Simulation summary

WC gives Cl₂INa (C2/c) (+2% biaxial strain in the (001) plane) an energy relative to the unstrained cell of 0.605 meV/atom and a mean in-plane stress, positive in tension of 0.271 GPa.

DFT-r2SCAN predicts that BaCa₂O₁₂Y₆ (P6̄) (remark: signs depend on the cell's orientation) has an electrons' part of the Pockels coefficient (r11) of -0.06 pm/V and an electrons' part of the Pockels coefficient (r22) of 0.02 pm/V.

r²SCAN+D4 predicts that S₂SeTa₅ (Pm) has a net magnetic moment of 0.0 μB/atom.

r²SCAN+rVV10 predicts that SnSe2 (I-42d) (at 300 K) has a cubic forces at classical thermal displacements percent of harmonic of 18, a four phonon percent of heat carrying phonons scattering of 20 and a tunnelling percent of conductivity of 4.

r²SCAN+U shifted to the HSE06 gap predicts that MgV2O4 (I41/a) has an onset of direct absorption at 1 per μm of 2.97 eV, a calculated onset above band gap of 0.17 eV, an onset of direct absorption at 10 per μm of 3.00 eV, a direct absorption at 589 nm of 0.00 per μm and an efficiency of an ideal solar cell 0.5 μm thick by direct absorption of 4.2 %.

DFT-r2SCAN gives FeNiPt (C2) a states at Fermi level with spin-orbit coupling of 0.61 per eV per atom and a cohesive energy with spin-orbit coupling of 4.99 eV/atom.

r²SCAN+rVV10 predicts that silver tetrafluoroaurate (C2/c) has a hole mass (along b) of 1.5 m_e and a hole mass (along [101]) of 3.4 m_e.

vdW-DF-cx predicts that strontium zirconium selenide(010) (Pnma) (3.9 Å film) (remark: doubtful: it includes the strain energy of another functional's geometry) has a surface energy of 0.6 J/m2.

DFT-r2SCAN gives Ca₃MnN₃ (P6₃/m) a distance to the next valence band of its spin of 0.00 eV.

DFT-r2SCAN gives Al₄Ba₂CuGa₃ (P4̄m2) a formation energy of -0.4 eV/atom.

DFT-r2SCAN gives Y8AgGe5 (I-4) a field gradient Vzz (Ag) of -15.5 ×10²¹ V/m² and a field gradient's asymmetry (Ag) of 0.00.

SCAN predicts that Ag₂HgMg₃ (P4/mmm) has a density of states within about 0.2 eV of the Fermi level of 0.275 states/eV per atom.

DFT (LDA) gives AgLiTe (Pnma) a volume of 20 Å³/atom.

DFT-r2SCAN gives GePd₆Sc (Amm2) a plasma frequency of 4.21 eV, a rms Fermi velocity of 5.17 ×10⁵ m/s, a resistivity times mean free path of 14.9 ×10⁻¹⁶ Ω m², a lowest plasma frequency of 3.92 eV, a highest plasma frequency of 4.45 eV and a resistivity times mean free path along best axis of 13.0 ×10⁻¹⁶ Ω m².

r²SCAN+rVV10 gives the (01-12) surface of eta-Hf3N2 (R-3m) a work function of 3.7 eV.

DFT-r2SCAN gives cesium monosilicide (I4₁/acd) an electrons per atom (filled shells, Cs 5p) of 5.9, a band centre from the valence band top (filled shells, Cs 5p) of -9.69 eV, an electrons per atom (filled shells, Si 3p) of 3.1 and a band centre from the valence band top (filled shells, Si 3p) of -1.51 eV.

DFT-r2SCAN predicts that divanadium carbide (P3̄m1) has a thermal expansion at 300 K (a) of 5.8 ppm/K, a thermal expansion at 300 K (b) of 5.8 ppm/K and a thermal expansion at 300 K (c) of 4.5 ppm/K.

DFT-r2SCAN gives K₂InCl₅·H₂O (Pnma) an electrons per atom (filled shells, O 2p) of 4.9, a band centre from the valence band top (filled shells, O 2p) of -4.37 eV, an electrons per atom (filled shells, H 1s) of 0.4, a band centre from the valence band top (filled shells, H 1s) of -7.06 eV, an electrons per atom (filled shells, Cl 3p) of 5.6 and a band centre from the valence band top (filled shells, Cl 3p) of -0.94 eV.

DFT-r2SCAN gives GaGdO₁₂Rb₂Si₄ (C2/c) a formation energy of -2.9 eV/atom.

DFT-HSE06 gives MnSnO3 (R-3c) a sizes of the largest moments within atomic spheres (Mn) of 4.11 μB.

r²SCAN with HSE06 band edges gives the a-HfO₂–Ru₃Ir interface (remark: a learned potential made the glass; doubtful) a hole barrier of 3.414 eV.

DFT-HSE06 gives Ce₃N₄ (R3̄m) a calculated least direct gap of 2.29 eV and a calculated band gap with spin-orbit coupling of 2.01 eV.

DFT-r2SCAN gives Ag₁₀BaZn₂ (Fmmm) a states at the Fermi level per eV per atom of its element (Ba 5d) of 0.68, a states at the Fermi level per eV per atom of its element (Ag 4d) of 0.037 and a states at the Fermi level per eV per atom of its element (Zn 3d) of 0.007.

DFT-r2SCAN gives GaMg₂Ni (P6₃/mmc) a permittivity at 633 nm (ε1) of -3.9 and a permittivity at 633 nm (ε2) of 22.